Computed values

| Compound | Method | Largest atomic magnetic moment [μ_B] | net magnetization [T] | Magnetic energy difference ΔE = E_other − EFM (lowest-energy other order) [meV per magnetic atom] |
|---|---|---|---|---|
| bixbyite Ti₂O₃ | r2SCAN+U | 0.73 | 0.42 | 4 |